| Compound | Symmetry | Method | Result |
|---|---|---|---|
| BeGa₂GeN₄ | I-42m | r2SCAN meta-GGA | total spin moment per formula unit 0.00 μB |
| LuScO₂ | R-3m | r2SCAN meta-GGA | magnetic moment 0.00 μB/formula unit |
| Ta₂W₃Ge₂Si₈ | P4/nmm | r²SCAN+rVV10 | magnetic moment 0.00 μB/formula unit |
| CsPdScCl₆ | P312 | r²SCAN+rVV10 | total spin moment 2.00 μB per formula unit |